Computed values

formula & space group & functional & result \\
\hline
Sc5PtIn4 & P4/mmm & PET-OMat-S (machine-learned potential) & conventional cell volume 217.8 Å³; number of formula units Z 1 \\
hexagonal Ce$_{2}$Co$_{12}$Ge$_{7}$ (cerium cobalt germanide) & P-6 & DFT-r2SCAN & cell volume V (Z = 1) 286.9 Å³ \\